| Formula | Space group | Method | Interband imaginary permittivity ε″ at 3 eV | Interband imaginary permittivity ε″ at 5 eV |
|---|---|---|---|---|
| HfZr2Ni2AuZn3 | Amm2, no. 38 | DFT (r2SCAN) | 14 | 7.9 |